Simulation summary

compound & space group & case & functional & δ(Sn) relative to CaSnO$_{3}$ or SnO$_{2}$ [mm/s] & QS(Sn) [mm/s] & principal component of the electric field gradient at the tin site [×10²¹ V/m²] & η of the EFG at Sn \\
\hline
tetragonal Ag$_{3}$SnY$_{4}$ & No. 139 & 119Sn Mössbauer parameters & r²SCAN & 1.84 & 0.18 & -2.18 & 0.00 \\
ZnIn2SnO6 & R3 & 119Sn Mössbauer spectrum & r²SCAN & 0.24 & -0.27 & 3.23 & 0.00 \\
α-Hg$_{3}$K$_{2}$S$_{8}$Sn$_{2}$ & - & 119Sn Mössbauer parameters & r2SCAN+rVV10 & 1.33 & 0.49 & -5.32 & 0.87 \\